Calculated properties

When Bi$_6$LaCa (P4/mmm) is calculated with r2SCAN+rVV10, the abs. cross section per particle volume (small sphere in water, 400–700 nm) is 13 μm²/μm³ and the abs. cross section per particle volume (small sphere in water, 700–1350 nm) is 3.3 μm²/μm³.
We ran r2SCAN and HSE06 on Gd3CdAlS7 (P63) and found that its largest thickness-shear coupling k² is 3.0 %, its highest transverse thin-film piezoelectric coefficient e$_{31}$,f is 0.45 C/m² and its largest piezoelectric energy harvesting (PEH) figure of merit is 1.4 GPa.
We ran r2SCAN+rVV10 with HSE06 band edges on a $\mathrm{N_{S}}$ center in Ga$_2$TeS$_4$ (I4/m) (remark: further charges may be stable) and found that its full width at half maximum of the emission band at 300 K for electron capture at charge 0 is 0.38 eV.
We ran r2SCAN+rVV10 with HSE06 band edges on a $\mathrm{Se_{Zn}}$ center in ZnCd$_2$Se$_3$ (Imm2) (remark: further charges may be stable) and found that its zero-phonon line (ZPL) for electron capture at q = +1 is 1.21 eV, its Franck-Condon shift d$_{FC}$ for capture of an electron by a center of charge +1 is 0.57 eV, its avg. phonon energy (e⁻ capture at q = +1) is 19 meV, its lower bound to the Huang-Rhys S factor for electron capture at a centre in charge state +1 is 30.0, its classical barrier for nonradiative electron capture in the +1 charge state is 0.18 eV and its peak photon energy emitted if electron capture by the +1 charge state is radiative is 0.64 eV.
We ran r2SCAN shifted to the HSE06 gap on RhRuF6 (P312) and found that its refractive index in the long-wavelength limit is 2.19, its optical permittivity ε$_{opt}$ is 4.79, its optical constant n at 589 nm is 2.47, its birefringence Δn at long wavelengths is 0.152, its birefringence at 589 nm is 0.289 and its direct optical absorption onset E$_{onset}$ at 1 μm⁻¹ is 2.54 eV.
We ran DFT (r2SCAN) on the (101) ZnRh$_2$LaSi surface (P4/nmm) (RhZn termination above Si) and found that its WF is 4.6 eV.
When Hg2TeS (I-42d) is calculated with r2SCAN+rVV10, the abs. cross section per particle volume (small sphere in water, 400–700 nm) is 12 μm²/μm³ and the abs. cross section per particle volume (small sphere in water, 700–1350 nm) is 2.7 μm²/μm³.
We ran GW (G0W0 from r2SCAN) on VMgCaO$_4$F (C2/c) and found that its calculated E$_g$^dir is 6.65 eV, its quasiparticle weight at the valence band maximum is 0.76 and its QP weight at the CBM is 0.76.
We ran vdW-DF-C09 on Ba3SSe2 (Immm) (+1.5% shear strain between [001] and [100]) and found that its directional harmonic mean hole mass ⟨1/m$_h$*⟩⁻¹ is 0.479 m_e.
When Au$_3$AgLa$_4$ (Pm) is calculated with DFT (r2SCAN), the real part of the dielectric constant at a wavelength of 633 nm is -7.9 and the dielectric loss factor ε″ at 633 nm wavelength is 14.
When M'-type TaLuO$_4$ is calculated with HSE06+BSE (remark: doubtful), the E$_b$ (lowest direct exciton) is 1.070 eV, the E$_{opt}$ (first bright exciton) is 5.270 eV and the refractive index at λ = 589 nm from the Bethe–Salpeter equation is 2.188.
When GeH4 (Pmma) is calculated with DFT (LDA) (remark: doubtful: it includes the strain energy of another functional's geometry), the energy relative to the P212121 phase is 156.5 meV/atom.
We ran HSE06 on a learned potential's paths on magnesium vacancy ($\mathrm{V_{Mg}}$) diffusion in pseudobrookite-type Ti$_2$MgO$_5$ (ion charge: 2, path: the easiest) and found that its migration energy is 1.06 eV.
When TaLaO$_4$ (Cmc2$_1$) is calculated with DFT (r2SCAN), the rigidity modulus is 71.7 GPa, the Young's modulus E is 184 GPa, the Poisson's coefficient ν is 0.28, the mass density is 7.76 g/cm3, the B is 127 GPa and the A$_U$ is 1.0.
We ran DFT (r2SCAN) on a neutral Ir vacancy in Ir2MnGa (Fm-3m) (Ir-rich) and found that its defect formation energy (no ionic relaxation) is 1.06 eV and its total moment difference (final − initial) is 0.0 μB.
When a $\mathrm{N_{O}}$ center in α-PbO2-type TiO$_2$ is calculated with r2SCAN with HSE06 band edges (remark: further charges may be stable), the (+1/+3) thermodynamic transition level above the valence band edge is 1.70 eV, the (+1/+3) thermodynamic transition level below the conduction band edge is 2.50 eV, the (-1/+1) thermodynamic transition level above the valence band edge is 1.80 eV and the (-1/+1) thermodynamic transition level below the conduction band edge is 2.39 eV.